| compound | space group | theory | remark | result |
|---|---|---|---|---|
| Ga2Fe3 | R-3m, #166 | DFT-r2SCAN | - | unit cell volume (hexagonal axes) 411.0 Å³; number of atoms in the cell 30 |
| Cu3Au-type Ir3Hf | - | DFT-r2SCAN | - | volume of the conventional unit cell (4 atoms) 61.26 Å³ |
| rock-salt NaF | Fm-3m | DFT-HSE06 | - | cell volume (Z = 4) 99.68 Å³; volume per atom 12.46 Å³ |
| Co4Hf2Tb2Ge7 | I4/mmm, #139 | DFT-PBE | - | cell volume (60 atoms) 963.6 Å³ |
| InAlSb2 | P-4m2, #115 | DFT (LDA) | - | unit cell volume 123.1 Å³; number of formula units Z 1 |
| ZnSc3C | Pm-3m, #221 | DFT-PBEsol | - | unit cell volume (Z = 1) 88.52 Å³ |
| AlPtNb6 | Pm-3, #200 | DFT-r2SCAN | - | unit cell volume (Z = 1) 138.6 Å³ |
| Zr2IBr5 | Amm2, #38 | r2SCAN+rVV10 | - | unit cell volume 517.6 Å³; number of atoms in the cell 16 |
| K2LiScBr6 | P4/mbm | DFT-PBEsol | - | unit cell volume (20 atoms) 587.0 Å³ |
| InLi2BS4 | I-4, #82 | DFT-PBEsol | - | unit cell volume 297.3 Å³; number of atoms in the cell 16 |
| SnPt3Sc4 | R-3m, #166 | DFT-r2SCAN | - | cell volume V (hexagonal axes) 451.7 Å³; number of atoms in the cell 24 |
| MoWTa2As4 | Amm2, #38 | DFT-r2SCAN | - | volume of the conventional unit cell 268.0 Å³; number of formula units Z 2 |
| L12 Pt3Lu | - | DFT-r2SCAN | - | volume of the conventional unit cell 66.87 Å³; number of atoms in the cell 4 |
| CdMg2As2 | P-3m1, #164 | DFT-r2SCAN | - | unit cell volume 109.6 Å³; number of formula units Z 1; volume per atom 21.92 Å³ |
| Ba2PdPtS12 | P-1 | DFT-PBEsol | - | cell volume 455.8 Å³; number of formula units Z 1 |
| wurtzite CdTe | - | PBE+D3(BJ) | - | conventional cell volume 138.6 Å³; number of atoms in the cell 4 |
| Pb2Cd2SSe3 | P3m1, #156 | WC | - | cell volume V 250.3 Å³; number of formula units Z 1 |
| MgNb2O6 | Pbcn | SevenNet-0 (machine-learned potential) | - | unit cell volume 427.1 Å³; number of atoms in the cell 36 |
| MgHfZn | P4/nmm | MACE-MPA-0 (machine-learned potential) | doubtful: it relaxed to a cell whose proportions differ from the given one's by over 8% | volume of the unit cell (6 atoms) 116.8 Å³ |
| Mo2CuO7 | P2/c, #13 | r2SCAN+U+rVV10 | - | conventional cell volume (Z = 6) 888.6 Å³ |
| VTaSe4 | C2/m, #12 | r2SCAN+rVV10 | - | cell volume 262.1 Å³; number of atoms in the cell 12; volume per atom 21.84 Å³ |
| Ga6Fe6Mn | Immm, #71 | DFT-PBEsol | - | cell volume (26 atoms) 341.4 Å³ |
| SbGaAlP3 | Imm2, #44 | PET-MAD-S 1.6 (machine-learned potential) | - | cell volume 280.9 Å³; number of formula units Z 2 |
| Pt3Zr2SSe9 | Cm, #8 | HSE06+D3 | - | unit-cell volume (Z = 2) 681.5 Å³; volume per atom 22.72 Å³ |
| RhInSrO4 | P-1, #2 | DFT-r2SCAN | - | conventional cell volume 200.5 Å³; number of atoms in the cell 14 |
| MoCu2Se4 | Aem2, #39 | r2SCAN+rVV10 | - | unit cell volume (Z = 4) 618.9 Å³ |
| SrTiPt2Sn | I-4m2 | DFT-PBEsol | - | cell volume 211.0 Å³; number of formula units Z 2 |
| AuLi4NaO4 | C2/m, #12 | r2SCAN+rVV10 | - | unit cell volume 214.0 Å³; number of atoms in the cell 20; volume per atom 10.70 Å³ |
| Tl2NaInF6 | I4/m | DFT-r2SCAN | - | cell volume (20 atoms) 323.7 Å³; volume per atom 16.19 Å³ |
| Pt5PdAg2 | Amm2, #38 | PET-OMAD-S (machine-learned potential) | - | volume of the unit cell 244.9 Å³; number of atoms in the cell 16; volume per atom 15.31 Å³ |
| Sc2YN3 | C2/m, #12 | DFT-r2SCAN | - | unit cell volume (24 atoms) 299.6 Å³ |
| ZnBiTe | Pmn21 | DFT-r2SCAN | - | unit cell volume (Z = 2) 167.8 Å³ |